DFT results

MgRuP (space group P4/nmm) | r²SCAN | absolute value of eQV_zz/h at the ruthenium nucleus: 23.7 MHz | frequency of the uppermost Ru NQR line: 7.11 MHz | EFG Vzz (P): -3.96 ×10²¹ V/m² | EFG asymmetry parameter η at the P site: 0.00
Hf2Nb2Zn (space group I4/mmm) | r²SCAN | absolute value of eQV_zz/h at the niobium nucleus: 39.3 MHz | frequency of the uppermost Nb NQR line: 6.55 MHz | EFG Vzz (Zn): -1.12 ×10²¹ V/m² | EFG asymmetry parameter η at the Zn site: 0.00 | absolute value of eQV_zz/h at the zinc nucleus: 3.29 MHz | frequency of the uppermost Zn NQR line: 0.988 MHz
ZrPd4In3 (space group P4/mmm) | r²SCAN | absolute value of eQV_zz/h at the palladium nucleus: 26.5 MHz | frequency of the uppermost Pd NQR line: 7.05 MHz
SrLaPt2P2 (space group P63/mmc) | r²SCAN | absolute value of eQV_zz/h at the lanthanum nucleus: 15.7 MHz | frequency of the uppermost La NQR line: 3.37 MHz | EFG Vzz (P): -5.21 ×10²¹ V/m² | EFG asymmetry parameter η at the P site: 0.00